Task: estimate the MACE-MPA-0 (machine-learned potential) result for Zn₂AuEuGe (Fmm2).
Answer: volume 20.6 Å³ per atom

Q: What does r2SCAN+rVV10 give for HfO₂(110) [Pca2₁]/ZrO₂(110) [Fm3̄m]?
A: The work of separation is 3.76 J/m², the shortest distance across is 2.12 Å and the interface dipole is 0.422 eV.

Q: What does DFT-PBEsol give for Ba2AuN (R-3m)?
A: The electron effective mass is 0.20 electron masses.

Q: What does DFT-r2SCAN give for AlZn₆Mn₂ (Fmmm)?
A: The formation energy is -0.09 eV per atom.

Q: What does DFT-r2SCAN give for Pd₂CaSi₂ (I4/mmm)?
A: The superconducting gap is 0.093 meV, the London penetration depth is 44 nm, the coherence length is 960 nm, the Sommerfeld coefficient with phonon enhancement is 8.6 mJ/(K² mol of formula units), the states of both spins at Fermi level is 0.50 per eV per atom and the plasma energy is 5.3 eV.

Q: What does r2SCAN+U+rVV10 and HSE06 give for NH₄VO(PO₄)·H₂O (P2₁)?
A: The elastic constant (C44) is 16.6 GPa, the elastic constant (C55) is 10.2 GPa, the elastic constant (C66) is 15.3 GPa, the elastic constant (C15) is -4.1 GPa, the elastic constant (C25) is -1.0 GPa and the elastic constant (C35) is -0.1 GPa.

Task: estimate the DFT-r2SCAN result for V₂Ca₂BaO₈ (R3̄m).
Answer: hole mass (in the ab plane) 2.5 m_e and hole mass (along c) 6.2 m_e

Q: What does DFT-r2SCAN give for C migration by the vacancy mechanism in Al2O3 (C2/m) (θ-phase, on O's site, paired with a vacancy of O, charge -2) (remark: At the highest saddle the closed shell isn't the lowest electronic state)?
A: The migration barrier (along [0 1 0]) is 4.02 eV, the top of the highest hop in which the guest moves is 2.99 eV, the upper bound on the migration barrier (within the (1 0 0) plane) is 4.44 eV and the upper bound on the migration barrier (in all three dimensions) is 5.02 eV.

Task: estimate the DFT-HSE06 result for ZnSiO₃ (P1̄) (remark: doubtful).
Answer: hole mass (harmonic mean over directions) 2.324 m_e

Task: estimate the r2SCAN+rVV10 shifted to the HSE06 gap result for YCeK₂Se₄ (P2/m).
Answer: refractive index at long wavelengths 2.09, electronic permittivity 4.36, refractive index at 589 nm 2.16, birefringence at long wavelengths 0.101, birefringence at 589 nm 0.120 and Abbe number 21

Q: What does DFT-r2SCAN give for Sn₄Ag₃PdSr₂ (P4̄m2)?
A: The reflectance (450 nm) is 38 %, the reflectance (550 nm) is 56 %, the reflectance (633 nm) is 67 % and the reflectance (650 nm) is 69 %.

Q: What does DFT-PBEsol give for Ni₆NbSi (P6̄m2) (remark: without LO-TO splitting)?
A: The highest zone-center phonon is 304 cm⁻¹.